Computed values

| Compound | Symmetry | Method | Result |
|---|---|---|---|
| CaMgMnF6 | P-31c | r2SCAN+U | nearest neighbours (Mg–F) 1.99 Å; nearest neighbours (Mn–F) 2.15 Å; nearest neighbours (Ca–F) 2.25 Å |
| C26H24N6O8 | P-1, triclinic | r2SCAN+rVV10 | nearest neighbours (H–N) 1.04 Å; nearest neighbours (C–H) 1.08 Å; nearest neighbours (O–N) 1.23 Å; nearest neighbours (C–O) 1.26 Å; nearest neighbours (C–N) 1.32 Å; nearest neighbours (C–C) 1.39 Å |
| intermetallic Rh4CuGa5 | P4/mmm, tetragonal | DFT-r2SCAN | nearest neighbours (Cu–Ga) 2.57 Å; nearest neighbours (Rh–Ga) 2.60 Å |
| ordered Sr0.75Ca0.25Po | Cmmm, orthorhombic | r2SCAN+rVV10 | nearest neighbours (Ca–Po) 3.31 Å; nearest neighbours (Sr–Po) 3.37 Å |
| CeScSi | I4/mmm | DFT-r2SCAN | nearest neighbours (Sc–Si) 2.89 Å; nearest neighbours (Ce–Si) 3.18 Å |
| SrYCuTeSe2 | Cmcm, orthorhombic | r2SCAN+rVV10 | nearest neighbours (Cu–Se) 2.45 Å; nearest neighbours (Cu–Te) 2.62 Å; nearest neighbours (Y–Se) 2.87 Å; nearest neighbours (Sr–Se) 3.14 Å |
| TlNiIrCl6 | P312 | r2SCAN+U+rVV10 | nearest neighbours (Ir–Cl) 2.35 Å; nearest neighbours (Ni–Cl) 2.41 Å; nearest neighbours (Tl–Cl) 3.14 Å |
| intermetallic Nb6Ru2Al | C2/m, monoclinic | DFT-r2SCAN | nearest neighbours (Nb–Nb) 2.68 Å; nearest neighbours (Nb–Ru) 2.72 Å; nearest neighbours (Ru–Al) 2.75 Å |
| Tl3DyAc2Te6 (thallium dysprosium actinium telluride) | C2/m, monoclinic | r2SCAN+rVV10 | nearest neighbours (Dy–Te) 3.11 Å; nearest neighbours (Ac–Te) 3.31 Å; nearest neighbours (Tl–Te) 3.43 Å |
| intermetallic Sr2MgZn3Al4 | P-4m2, tetragonal | DFT-r2SCAN | nearest neighbours (Zn–Al) 2.57 Å; nearest neighbours (Mg–Al) 2.72 Å; nearest neighbours (Sr–Zn) 3.34 Å |
| intermetallic Ca3RhSn | Fmmm, orthorhombic | DFT-r2SCAN | nearest neighbours (Sn–Sn) 2.80 Å; nearest neighbours (Ca–Rh) 2.90 Å |
| Co5MnSe8 (cobalt manganese selenide) | F-43m, cubic | DFT-r2SCAN | nearest neighbours (Co–Se) 2.38 Å; nearest neighbours (Mn–Se) 2.44 Å |
| platinum dialuminide | Pnma, orthorhombic | DFT-r2SCAN | nearest neighbours (Pt–Al) 2.52 Å |
| intermetallic MgHf2Zr | P4mm, tetragonal | DFT-r2SCAN | nearest neighbours (Hf–Hf) 3.09 Å; nearest neighbours (Mg–Mg) 3.13 Å; nearest neighbours (Zr–Zr) 3.13 Å |
| Li2ErYSe4 (lithium erbium yttrium selenide) | P2/m, monoclinic | DFT-r2SCAN | nearest neighbours (Er–Se) 2.83 Å; nearest neighbours (Li–Se) 2.83 Å; nearest neighbours (Y–Se) 2.85 Å |
| HfZrTiNi3PdAs4 | Pm, monoclinic | DFT-r2SCAN | nearest neighbours (Ni–As) 2.38 Å; nearest neighbours (Pd–As) 2.48 Å; nearest neighbours (Ti–As) 2.49 Å; nearest neighbours (Zr–As) 2.70 Å; nearest neighbours (Hf–Ni) 2.72 Å |
| Tl2Np3SnS8 (thallium neptunium tin sulfide) | R3m, rhombohedral | r2SCAN+rVV10 | nearest neighbours (Sn–S) 2.62 Å; nearest neighbours (Np–S) 2.64 Å; nearest neighbours (Tl–S) 2.93 Å |
| intermetallic Ca6AgZn | I4/mmm, tetragonal | DFT-r2SCAN | nearest neighbours (Ca–Ag) 3.19 Å; nearest neighbours (Ca–Zn) 3.19 Å; nearest neighbours (Ca–Ca) 3.55 Å |
| C12H22B12Cl12N4 | P-1, triclinic | r2SCAN+rVV10 | nearest neighbours (C–H) 1.08 Å; nearest neighbours (C–N) 1.33 Å; nearest neighbours (B–B) 1.77 Å; nearest neighbours (B–Cl) 1.79 Å |
| Sr6PuO8 (strontium plutonium oxide) | Fm-3m, cubic | DFT-r2SCAN | nearest neighbours (Pu–O) 2.24 Å; nearest neighbours (Sr–O) 2.56 Å |
| YAgZn | P63/mmc | DFT-r2SCAN | nearest neighbours (Ag–Zn) 2.63 Å; nearest neighbours (Y–Ag) 3.16 Å |
| TlSrIO6 | P312 | DFT-r2SCAN | nearest neighbours (I–O) 1.89 Å; nearest neighbours (Tl–O) 2.25 Å; nearest neighbours (Sr–O) 2.55 Å |
| RbTcO3 | P-1 | DFT-r2SCAN | nearest neighbours (Tc–O) 1.75 Å; nearest neighbours (Rb–O) 2.89 Å |
| Pd4BiAs3 (palladium bismuth arsenide) | Imm2, orthorhombic | DFT-r2SCAN | nearest neighbours (Pd–As) 2.45 Å; nearest neighbours (Pd–Bi) 2.96 Å |